DFT results

ZnGeO3 (Amm2, #38); r2SCAN meta-GGA; zz component of the Zn electric-field-gradient tensor in its principal axis system 9.34 ×10²¹ V/m²; Zn quadrupolar asymmetry parameter ηQ 0.00; modulus of the zinc nuclear quadrupole coupling e²Qq/h 27.5 MHz; Zn NQR frequency ν_NQR (highest line) 8.26 MHz; zz component of the Ge electric-field-gradient tensor in its principal axis system -11.3 ×10²¹ V/m²; Ge quadrupolar asymmetry parameter ηQ 0.04